With HSE06, we obtain for cubic perovskite strontium germanate a cell volume V (Z = 1) of 54.70 Å³.
With LDA, we obtain for I2 K1 in C2/m, #12 a cell volume V (Z = 4) of 490.8 Å³.
With PBE, we obtain for LiMgZnGa in F-43m a cell volume V (16 atoms) of 265.6 Å³.
Calculations on As3 Ga4 P1 in Pmm2, #25 with PBEsol yield a cell volume V of 175.9 Å³ and a number of formula units Z of 1.
Calculations on Co1 Ga2 Ni12 Sb1 in P4/mmm, #123 with r2SCAN yield a cell volume V of 181.8 Å³, a number of atoms in the cell of 16 and a volume per atom of 11.36 Å³.
Calculations on Sn2S2SeTe in P3m1 with vdW-DF3-opt1 yield a cell volume V of 152.9 Å³, a number of atoms in the cell of 6 and a volume per atom of 25.48 Å³.
With PBEsol, we obtain for Al1 Ga1 In2 S6 in R3, #146 a cell volume V (hexagonal axes) of 589.6 Å³ and a number of formula units Z of 3.
Calculations on C15 CaPt₂ with r2SCAN yield a cell volume V (24 atoms) of 448.1 Å³.